DFT results

compound	space group	system	method	superconducting temperature by isotropic Eliashberg theory in r2SCAN, with any correction for spin-orbit coupling [K]
titanium vanadium carbide Ti2VC3	P-3m1, #164	spin-orbit: if heavy	isotropic Eliashberg theory in r2SCAN	3.2